First-principles data

CaMgSi (calcium magnesium silicide) in P4/nmm / PET-OMAD-S (machine-learned potential) / unit cell volume 136.3 Å³ / number of atoms in the cell 6
In2Al2AsSb3 in Fmm2 / BLYP / unit cell volume 1068 Å³ / number of atoms in the cell 32
Mn2B (dimanganese boride) in I4/mcm / DFT-HSE06 / unit cell volume 100.2 Å³ / number of atoms in the cell 12
fluorite-type mercuric fluoride / SevenNet-l3i5+D3(BJ) (machine-learned potential) / unit cell volume (12 atoms) 176.6 Å³ / volume per atom 14.72 Å³
K2Bi(IO3)5 in Aem2 / DFT-r2SCAN / unit cell volume (Z = 4) 1570 Å³ / volume per atom 17.06 Å³
rock-salt zinc sulphide / PET-OMat-S (machine-learned potential) / unit cell volume 133.4 Å³ / number of atoms in the cell 8 / volume per atom 16.67 Å³
LuFeGe2 in Cmcm / DFT-PBEsol / unit cell volume 270.6 Å³ / number of formula units Z 4
PbHfO3 (lead hafnate) in I4/m / DFT-HSE06 / unit cell volume 694.4 Å³ / number of atoms in the cell 40
Ag2Cu3Al3 in P-6m2 / SevenNet-l3i5 (machine-learned potential) / unit cell volume 126.7 Å³ / number of formula units Z 1
Zn2Hf5N4 in P63/mmc / DFT-r2SCAN / unit cell volume (22 atoms) 293.5 Å³
Ti3PtS8 in R-3m / r²SCAN+D3(BJ) / unit cell volume (hexagonal axes) 703.1 Å³ / number of atoms in the cell 36
CdHg3Te4 in R3m / PET-OMat-S (machine-learned potential) / unit cell volume (hexagonal axes) 885.1 Å³ / number of atoms in the cell 24
NiAs-type ZrTe in P63/mmc / r²SCAN+rVV10 / unit cell volume 95.32 Å³ / number of atoms in the cell 4
Ta5Nb4Rh in P4/mmm / DFT-r2SCAN / unit cell volume 175.6 Å³ / number of atoms in the cell 10 / volume per atom 17.56 Å³
VMn in Pm-3m / DFT-PBE / unit cell volume 23.69 Å³ / number of atoms in the cell 2
byströmite (magnesium antimonate) / DFT-HSE06 / unit cell volume (18 atoms) 200.9 Å³
TaPd in P4/nmm / SevenNet-0 (machine-learned potential) / unit cell volume (4 atoms) 67.05 Å³
Sc5Ir6Al in Immm / DFT-PBEsol / unit cell volume 377.1 Å³ / number of formula units Z 2
RbPbSbBr4Cl2 in C2 / DFT-PBEsol / unit cell volume (18 atoms) 686.3 Å³
HfTi2Si3O12 in P1 / DFT-PBEsol / unit cell volume (Z = 1) 294.3 Å³
Zn2AlBiO6 in R3 / DFT-r2SCAN / unit cell volume (hexagonal axes) 320.2 Å³ / number of formula units Z 3
AgAu4Bi in F-43m / DFT-r2SCAN / unit cell volume (24 atoms) 485.3 Å³ / volume per atom 20.22 Å³
GaSnBr3 in R3c / r²SCAN+rVV10 / unit cell volume (hexagonal axes) 993.0 Å³ / number of formula units Z 6
YPt12Zn3 in Im-3m / DFT-r2SCAN / unit cell volume 493.1 Å³ / number of atoms in the cell 32
Br4ICl3 in Imm2 / r²SCAN+D3(BJ) / unit cell volume (16 atoms) 491.6 Å³
In3PAs2 in Imm2 / DFT-PBEsol / unit cell volume (Z = 2) 327.0 Å³
Ga2AsBr in R3m / DFT (LDA) / unit cell volume (hexagonal axes, Z = 3) 314.9 Å³
KLiRu2O8 in C2/m / DFT-r2SCAN / unit cell volume 375.8 Å³ / number of formula units Z 2 / volume per atom 15.66 Å³
GaAl2B2N5 in Imm2 / PET-OMAD-S (machine-learned potential) / unit cell volume (Z = 2) 172.5 Å³
MgZn3S2TeSe in Pm / DFT-PBEsol / unit cell volume 183.0 Å³ / number of atoms in the cell 8
AlSiCN in P3m1 / DFT-HSE06 / unit cell volume 41.32 Å³ / number of atoms in the cell 4
MoAu3 in Pmmn / SevenNet-0 (machine-learned potential) (remark: doubtful: it relaxed to a cell whose proportions differ from the given one's by over 8%) / unit cell volume 142.9 Å³ / number of formula units Z 2